Simulation summary

Task: estimate the r2SCAN+rVV10 result for C₅H₅BClNO₂ in P2₁/c.
Answer: effective hole mass parallel to b 9.4 m0 and m_h* (18° from a) 16 m0

Q: What does r2SCAN+rVV10 give for PSe2 in C2/m?
A: The effective hole mass parallel to b is 0.12 m0, the hole effective mass along the a axis is 0.26 m0 and the out-of-plane hole effective mass (⊥ ab) is 7.9 m0.

Q: What does r²SCAN give for Rb₂KMg₃H₉ in R-3m?
A: The m* of holes parallel to the (001) plane is 1.3 m0 and the m_h* (∥ c) is 0.88 m0.

Q: What does r²SCAN give for Y2ScN3 in Immm?
A: The effective hole mass parallel to b is 0.43 m0, the hole effective mass along the a axis is 0.55 m0 and the m_h* (∥ c) is 0.58 m0.